First-principles data

| compound | space group | system | method | remark | result |
|---|---|---|---|---|---|
| AlNi7 (100) surface | No. 139 | 8.7 Å thin film | PET-OMat-S (machine-learned potential) | - | E_surf 2.36 J m⁻² |
| V3Cu5TlO13 | No. 2 | - | r2SCAN+U | - | average Bader volume of Tl 25.2 Å^3; average Bader volume of Cu 9.5 Å^3; average Bader volume of V 7.5 Å^3; average Bader volume of O 13.3 Å^3 |
| alpha-magnesium chloride | - | [1-100], [11-20] shear strain component = +3.6% | HSE06+D3 | - | lowest zone-centre optic mode frequency (negative when imaginary) 152.3 1/cm |
| AuPtMg2Ba | No. 107 | - | DFT (r2SCAN) | - | atomic volume 23.9 Å^3/atom |
| PtPd5As | P4/mmm | +1.5% biaxial strain in the (001) plane, other dimensions held | r2SCAN+rVV10 | - | mean density of states in a window of roughly ±0.2 eV centred on E_F 0.649 states/eV per atom |
| Tl2CeInCl6 | P21/c | - | r2SCAN+U | - | electric field gradient V_zz at Tl 4.36 ×10²¹ V/m²; η of the EFG at Tl 0.32; electric field gradient V_zz at In -1.79 ×10²¹ V/m²; η of the EFG at In 0.96; In quadrupolar coupling constant C_Q (absolute value) 33.4 MHz; max. NQR freq. (In) 5.12 MHz |
| PuBrCl2 | No. 9 | - | r2SCAN+U | - | electric field gradient V_zz at Br -10.5 ×10²¹ V/m²; η of the EFG at Br 0.24; Br quadrupolar coupling constant C_Q (absolute value) 78.4 MHz; max. NQR freq. (Br) 39.6 MHz |
| CdMgGe2As4 | No. 82 | missing cadmium atom, optimal growth conditions for forming the defect | r2SCAN+rVV10 with HSE06 band edges | further charges may be stable | formation energy (E_F = E_g/2) 1.57 eV |